DFT results

Q: What does DFT-r2SCAN give for the (100) surface of Ca4Ru6O19 [I23]?
A: The specific surface energy is 0.90 J/m2.

Q: What does r²SCAN+rVV10 give for P42/mnm MoO2(101) on P-6m2 WC(11-20)?
A: The work of separation W_sep is 3.87 J/m2 and the shortest film–substrate distance is 1.94 Å.

Q: What does r²SCAN+U+rVV10 give for rhombohedral Br8 Co1 K3 Na3 [R-3m]?
A: The θCW is -2.9 K.

Task: estimate the DFT-r2SCAN result for the H–Sr complex (H_{i}–Sr_{Zr}) in monoclinic ZrO2.
Answer: binding energy Eb for (Sr_{Zr}-H_{i})^1- from Sr_{Zr}^2- + H_{i}^1+ (positive = bound) 0.67 eV and binding energy Eb for (Sr_{Zr}-H_{i})^3- from Sr_{Zr}^2- + H_{i}^1- (positive = bound) -0.02 eV

Q: What does DFT-PBEsol give for cubic In7 Pt4 Sn1 [P-43m]?
A: The V/N is 21.7 Å^3/atom.

Q: What does PET-OMAD-S (machine-learned potential) give for triclinic Ca4 Ge1 Se2 Te3 [P1]?
A: The G_VRH is 26.35 GPa, the VRH-averaged elastic modulus E is 65.09 GPa, the highest Γ-point phonon frequency of the simulation cell is 197.0 cm-1, the mixing enthalpy with respect to I4 Ca4GeSe5 and I4 Ca4GeTe5 is 21.03 meV atom⁻¹, the νH is 0.235 and the polycrystalline longitudinal sound velocity is 4.098 km s⁻¹.

Q: What does DFT-r2SCAN give for monoclinic Al3 Au3 Ca1 [P21/m]?
A: The Drude plasma energy ħΩ_p is 4.11 eV, the r.m.s. Fermi speed is 5.84 ×10⁵ m/s, the interconnect figure of merit ρλ is 18.2 ×10⁻¹⁶ Ω m², the smallest principal plasma frequency is 3.56 eV, the maximum Drude plasma frequency is 4.83 eV and the product of bulk resistivity and mean free path (ρ0λ) along the optimal axis is 13.5 ×10⁻¹⁶ Ω m².

Q: What does DFT-HSE06 give for tetragonal ordered Sr0.5Ca0.5MgCu2 [P4/mmm] (1 + 1 superlattice) (remark: doubtful: it includes the strain energy of another functional's geometry)?
A: The E_f is -0.01 eV/atom.

Q: What does r²SCAN+rVV10 give for P-3m1 CaI2(0001) on R-3c LaAlO3(01-12)?
A: The shortest film–substrate distance is 3.15 Å.

Q: What does DFT-r2SCAN give for monoclinic Fe2 Pt1 [C2/m]?
A: The Fe 3d partial density of states at the Fermi level per eV per Fe atom is 0.62 and the Pt 5d partial density of states at the Fermi level per eV per Pt atom is 0.25.

Task: estimate the DFT-r2SCAN result for hexagonal Ni2 Sn3 [P63/mmc].
Answer: modulus of elasticity in shear 53.3 GPa, E-modulus 137 GPa, ν 0.29, crystal density 8.42 g/cm³, inverse volume compressibility 107 GPa and AU 0.22

Q: What does DFT-HSE06 give for hcp Al (remark: without LO-TO splitting)?
A: The ω_max(Γ) is 308 cm-1.